| Compound | Space group | Theory | Net moment [μB/formula unit] |
|---|---|---|---|
| BaZnS2 | Cmc21 | HSEsol | 0.00 |
| AgSbCl6 | R-3 | DFT-PBE | 0.00 |
| MgMnRhPt | F-43m | DFT-PBEsol | 4.24 |
| CdBeO2 | I-42d | DFT-HSE06 | 0.00 |